DFT results

Compound	Space group	Theory	Remark	Result
Tl4InBrCl4	R-3m	r²SCAN+rVV10	-	net magnetic moment μ 0.00 Bohr magnetons per atom
PaCo3B2	P6/mmm	DFT (PBE)	-	net magnetic moment μ 0.07 Bohr magnetons per atom
Na2PtSe2	Cmc21	r²SCAN+rVV10	-	E_f -0.94 eV per atom
hcp Pb	P63/mmc	DFT (PBEsol)	without LO-TO splitting	highest optical phonon frequency at Γ 67 cm-1